DFT results

| formula | symmetry | functional | ω_log (r2SCAN) [meV] | twice the first moment of the Eliashberg function α²F(ω) in r2SCAN [meV²] |
|---|---|---|---|---|
| ordered Sr0.25Ca0.75Si2 | P-3m1 | DFT (r2SCAN) | 21.5 | 184 |